Simulation summary

Task: estimate the r²SCAN result for Mn2Co2IrPtGa2 (space group P-4m2).
Answer: magnetization 1.06 T and spin polarization at the Fermi level 29 %

Task: estimate the r²SCAN result for intermetallic Sr2Pd3Cu (space group P63/mmc).
Answer: main component V_zz of the EFG tensor at Sr -0.59 ×10²¹ V/m², electric field gradient asymmetry η at the strontium nucleus 0.00, absolute value of the nuclear quadrupole coupling constant of strontium 4.34 MHz, highest Sr NQR frequency 0.724 MHz, main component V_zz of the EFG tensor at Pd -11.7 ×10²¹ V/m² and electric field gradient asymmetry η at the palladium nucleus 0.09

Q: What does r2SCAN shifted to the HSE06 gap give for the lithium yttrium plutonium sulfide Li3YPu2S6 (space group C2/m)?
A: The refractive index at 589 nm normal to the ab plane is 2.30, the refractive index along the a axis at 589 nm is 2.54 and the refractive index at 589 nm for light polarized along b is 2.60.

Task: estimate the r²SCAN result for intermetallic Ag7Pb3 (space group C2/m) (at p = 2.5 GPa).
Answer: unit-cell parameter a 15.65 Å, b-axis length 4.279 Å, lattice parameter c 6.168 Å, calculated density 11.35 g/cm³, avg. NN distance r_NN 2.967 Å and shortest Ag–neighbor distance in the first coordination shell 2.954 Å

Task: estimate the r²SCAN result for the strontium rhodium oxide Sr2RhO4 (space group I41/acd).
Answer: avg. on-site spring constant k of Sr 113 N/m, avg. on-site spring constant k of Rh 457 N/m and avg. on-site spring constant k of O 148 N/m

Q: What does r2SCAN with HSE06's shift give for melt-quenched amorphous Ge–Sb–Te–Se (26 at.% Ge, 21 at.% Sb, 23 at.% Te and 30 at.% Se) (remark: a learned potential made the glass)?
A: The n at 1550 nm is 4.135.

Task: estimate the r2SCAN+rVV10 with HSE06 band edges result for I on Te's site in Ga2Te5 (space group Cmc21) (site 4a at 0 0.14 0.57, in the growth that favours it most).
Answer: defect formation energy at the valence band maximum (q = +1) 0.48 eV, defect formation energy at the valence band maximum (q = 0) 1.71 eV and defect formation energy at the valence band maximum (q = -1) 2.56 eV

Task: estimate the r²SCAN result for intermetallic SrLaRh4 (space group F-43m).
Answer: reflection dip wavelength λ_dip 500 nm and dip reflectance 45 %

Q: What does r2SCAN+rVV10 give for SnIrS4 (space group C2/m)?
A: The computed band gap is 0.89 eV.

Task: estimate the r²SCAN result for intermetallic Sc5ZnSn3 (space group P63/mcm).
Answer: main component V_zz of the EFG tensor at Zn -3.92 ×10²¹ V/m², electric field gradient asymmetry η at the zinc nucleus 0.00, absolute value of the nuclear quadrupole coupling constant of zinc 11.6 MHz, highest Zn NQR frequency 3.47 MHz, main component V_zz of the EFG tensor at Sn 9.53 ×10²¹ V/m² and electric field gradient asymmetry η at the tin nucleus 0.47

Task: estimate the r²SCAN result for intermetallic Ca2LaZn3 (space group Cmmm).
Answer: R(450 nm) 56 %, R(550 nm) 61 %, R(633 nm) 60 % and R(650 nm) 60 %

Q: What does r2SCAN shifted to the HSE06 gap give for the potassium cadmium actinium fluoride KCd2AcF8 (space group I-4m2)?
A: The E_onset (direct absorption, α = 1/μm) is 6.83 eV, the computed absorption edge offset above E_g is 0.47 eV, the E_onset (direct absorption, α = 10/μm) is 7.36 eV, the 589 nm absorption coefficient due to k-conserving transitions is 0.00 per μm and the maximum theoretical PV efficiency for a 0.5-micrometer-thick absorber (direct absorption only) is 0.0 %.